Simulation summary

Pt$_{3}$Ca$_{2}$O$_{8}$ (R$\bar{3}$m)
functional: G0W0 with the Bethe-Salpeter equation (from r²SCAN)
energy of the lowest-lying direct excitonic state at the G₀W₀+BSE level: 2.30 eV
calculated binding energy of the exciton associated with the optical gap: 0.90 eV